zavaritskite (bismuth oxyfluoride)
functional: r²SCAN
unit-cell volume: 87.06 Å³
number of formula units Z: 2
volume per atom: 14.51 Å³

Hf8Ti15RuO48 (space group P1)
functional: r²SCAN
cell volume (Z = 1): 827.3 Å³
volume per atom: 11.49 Å³